First-principles data

Compound, Space group, Theory, Result
FePt5P, P4/mmm, r²SCAN, magnitude of ms(Fe) with SOC 3.66 Bohr magnetons
triclinic C26H30O10, P-1, r²SCAN+rVV10, energy separation between the two highest valence bands 0.34 eV